{"formula": "Ba2BN2Br", "sg": "R-3m", "xc": "PET-OMAD-S (machine-learned potential)", "ΔEf [eV per atom]": -1.44}